Calculations on LiCs₂AsI₆ (Fm3̄m) with r²SCAN+rVV10 yield a computed band gap of 1.64 eV.
With DFT-r2SCAN, we obtain for CeO(SeO4) (C2/c) a mean electron mass of 36.00 electron masses.
Calculations on TiNBr (R3̄m) (+1.5% biaxial strain in the (0001) plane) with r²SCAN+rVV10 yield a hole mass (harmonic mean over directions) of 1.380 m_e.
Calculations on Ga₄Ni₂CoSc (R3̄m) with DFT-r2SCAN yield a unscreened plasma energy of free electrons of 4.51 eV, a least unscreened plasma energy over polarisations of 2.77 eV, a lowest plasmon of 16.31 eV, a plasmonic quality −ε1/ε2 at 633 nm of 0.09, a sunlight absorbed by an opaque piece of 42 % and a daylight through a 10 nm film of 31 %.
With DFT-r2SCAN, we obtain for Rh₂LaGe₂ (I4/mmm) a superconducting temperature at other mu star (0.10) of 0.00 K and a superconducting temperature at other mu star (0.16) of 0.00 K.
Calculations on rock-salt HgS (Fm-3m) with DFT-r2SCAN yield an energy of formation of -0.06 eV per atom. When HgS (phase not stated) is measured, the formation enthalpy is -58.2 kJ/mol (298 K).
With DFT-PBEsol, we obtain for anti-ThCr2Si2-type BiGd₂O₂ a plasma energy (carriers by spin, each) of 3.1 eV, a states at Fermi level (carriers by spin, each) of 0.069 per eV per atom, an electron phonon coupling lambda (carriers by spin, each) of 0.60 and a transport electron phonon coupling (carriers by spin, each) of 0.93.
Calculations on the (0001) face of Pd₆La₂B (P3̄m1) (5.3 Å film) with GAM yield a computed band gap of 0.00 eV.